First-principles data

- Ni₂Te₃O₈ in C2/c: r2SCAN+U max. phonon frequency 762 cm^-1, highest Γ-point LO phonon wavenumber 762 cm^-1, average phonon frequency 342 cm^-1, Debye temperature from the mean phonon frequency 656 K, largest frequency gap in the phonon band structure 33 cm^-1, energy of zero-point lattice vibrations 63.6 meV atom⁻¹
- Hg₃AsI₃ in Pm: TASK me* 0.10 m_e
- petedunnite (CaZnSi₂O₆): G₀W₀@r2SCAN (with r2SCAN's spin-orbit coupling added) computed smallest direct gap from G0W0 with spin-orbit coupling 7.57 eV, computed minimum direct gap minus fundamental gap from G0W0 with spin-orbit coupling 0.23 eV
- Pt3Cu3Ga2 in Pmmm: r²SCAN density of states at the Fermi level 0.23 per eV per atom
- Cu₂ZrSe₃ in C2/m: r²SCAN electric field gradient (EFG) Vzz at zirconium nuclei -4.92 ×10²¹ V/m², EFG asymmetry (Zr) 0.35, Zr NQCC (absolute value) 20.9 MHz, maximum zirconium nuclear quadrupole resonance (NQR) frequency 6.13 MHz
- LiNbO3-type ZnTiO₃ in R3c, antisite Ti on the Zn sublattice: r2SCAN with HSE06 band edges (remark: further charges may be stable) 0–0 transition energy for hole capture starting from charge state +1 3.50 eV, E_rel (h⁺ capture at q = +1) 0.57 eV, mean energy of the phonons coupled to hole capture by a centre of charge +1 80 meV, Huang–Rhys factor (lower bound) for hole capture in the +1 charge state 7.1, classical barrier ΔEb for non-radiative hole capture in the +1 charge state 3.79 eV, PL band maximum ħω_max for radiative capture of a VBM hole in charge state +1 2.93 eV
- CaC₆ in R3̄m: r2SCAN+D3(BJ) heat of formation -0.1 eV/atom
- (H₃O)NO₃ in Pna2₁: r2SCAN+rVV10 shifted to the HSE06 gap refractive index for 589 nm light polarised parallel to the a-axis 1.45, refractive index for 589 nm light polarised parallel to the b-axis 1.65, c-axis refractive index at 589 nm 1.71
- 2H-WSe₂, Se vacancy defect: DD-RSH-CAM (0/−1) acceptor level above the valence band 1.19 eV, (0/−1) acceptor level below the conduction band 0.33 eV
- ZrGe₂ in P6₂22: r²SCAN min. optical phonon freq. at Γ (imag. as negative) 100.2 cm^-1
- Sr₂ScWO₆ in P1̄: r2SCAN+U bulk elastic modulus 164 GPa
- Mg₄Pt₅Sb₄ in R3m: r²SCAN perceptual lightness L* 69, CIELAB a* 7, yellowness (b*) -1, CIELAB chroma C* 7
- YPO₄ (100) [I4₁/amd]/BaZnO₂ (101̄0) [P3₁21] stack: r2SCAN+rVV10 W_sep 1.42 J/m², shortest film–substrate distance 2.18 angstrom, dipole potential step across the interface 2.76 eV
- In₂SiTe in I4̄2d: r2SCAN+rVV10 shifted to the HSE06 gap computed absorption edge offset above Eg 0.09 eV, direct absorption onset at α = 10 μm⁻¹ 2.09 eV, absorption coefficient at 589 nm from direct transitions 11 per μm, η_max of an ideal 0.5 μm thick solar cell (direct transitions only) 29.6 %
- Ti4Ni4In2SbP in I-4: HSE06 min. optical phonon freq. at Γ (imag. as negative) 102.2 cm^-1
- Tl₂BeF₄ (001) [Pnma]/MoS₂ (0001) [R3m] stack: r2SCAN+rVV10 W_sep 0.257 J/m², shortest film–substrate distance 3.27 angstrom, dipole potential step across the interface 0.0613 eV